Computed values

NaTc3Rh3P4 [P-6m2] was studied in PBEsol, where its total magnetic moment equals 0.00 μB/formula unit. Mg2MnWN4 [P2_1/m] was studied in r2SCAN, where its net magnetic moment equals 0.00 μB per formula unit. GdLa3Cu5As8 [Amm2] was studied in PBE+U (remark: another spin order may be lower), where its magnetic moment per formula unit equals 7.02 μB. Ni2MnSb [P4_2/mmc] was studied in PBEsol (remark: another spin order may be lower), where its magnetic moment equals 4.32 μB/formula unit. Within r2SCAN, zinc-blende SnGe is found to have a magnetic moment per formula unit of 0.00 μB. Fe5RhPt2 [P3m1] was studied in r2SCAN (remark: another spin order may be lower), where its total magnetic moment equals 16.24 μB per formula unit. Within r2SCAN, PdCuBe2 [Fm-3m] is found to have a net moment of 0.00 μB/formula unit. Within r2SCAN+rVV10, P3BrCl14 [I4/m] is found to have a magnetic moment of 0.00 μB per formula unit. Within r2SCAN+U, Zr11VO24 [Pmm2] is found to have a magnetic moment of 1.00 μB per formula unit. Na2BaOsO5 [Immm] was studied in r2SCAN, where its total magnetic moment per formula unit equals 0.00 μB. Within r2SCAN, HfZr2MoO8 [P-4m2] (remark: another spin order may be lower) is found to have a magnetic moment of 2.00 μB per formula unit. Sc3NbN4 [P3m1] was studied in r2SCAN, where its magnetic moment per formula unit equals 0.00 μB.